r2SCAN gives orthorhombic RbAg3Sc2Te5 (rubidium silver scandium telluride) (Cmcm) a total magnetic moment per formula unit of 0.00 μB.
rVV10 gives hexagonal vanadium ditelluride (P-6m2) (remark: other calculations of this phase find no net moment) a magnetic moment of 0.96 μB per formula unit.
PBEsol predicts that cubic Pt-Ni compound Pt7Ni (Fm-3m) (remark: other calculations of this phase find no net moment) has a magnetic moment per formula unit of 1.87 μB.
r2SCAN+rVV10 gives tetragonal chromium nitride (I4/mmm) a total spin moment of 0.00 μB per formula unit.
r2SCAN gives tetragonal ScTaGe (scandium tantalum germanide) (I4/mmm) (remark: the magnetic order is undecided) a net magnetic moment of 0.00 μB/formula unit.
PBEsol predicts that orthorhombic Cr-Sn compound CrSn2 (Fddd) (remark: not the ground state) has a net moment per formula unit of 1.50 μB.
r2SCAN gives HfMnIr2 (Fm-3m) a net magnetic moment of 5.00 μB/formula unit.
r2SCAN gives ZrTiGa (I4/mmm) a total magnetic moment of 1.08 μB/formula unit.
r2SCAN+rVV10 predicts that triclinic Zn(O2)Cl2 (P-1) has a net magnetic moment of 0.00 μB/formula unit.
r2SCAN gives cubic Mg9Ag6Sb8 (magnesium silver antimonide) (F-43m) a magnetic moment of 0.00 μB per formula unit.
r2SCAN predicts that orthorhombic Sc5Se3 (scandium selenide) (Pnma) has a magnetic moment of 0.00 μB per formula unit.
r2SCAN+rVV10 predicts that orthorhombic Ba7PbCl16 (barium lead chloride) (Pmmm) has a magnetic moment of 0.00 μB/formula unit.
BLYP predicts that hexagonal Fe5Si (iron silicide) (P-62m) (remark: another spin order may be lower) has a magnetic moment of 11.44 μB per formula unit.
PBEsol gives orthorhombic Ru-Co compound Ru3Co (Pmm2) a total spin moment of 0.43 μB/formula unit.
PBEsol gives CoCrGe2 (P21) (remark: another spin order may be lower) a net magnetic moment of 0.83 μB/formula unit.
HSE06 gives V2O5 (P42/mbc) a total magnetic moment of 0.00 μB/formula unit.